First-principles data

HfTiRhCu3 (P4mm), constrained to the HfTiRhAu3 lattice
functional: LDA
net magnetic moment μ: 0.04 Bohr magnetons per atom